First-principles data

- CMoTi (space group P3m1): PBEsol volume 12.3 Å³ per atom